HLE17 run on hexagonal Cu2Hf (space group P6/mmm), (10-11) slab, 15.6-Å-thick slab finished: E_vac − EF = 4.47 eV
DFT (r2SCAN) run on Ni2RhCu (space group P4/mmm) finished: μ0M = 0.57 T, P(EF) = -39 %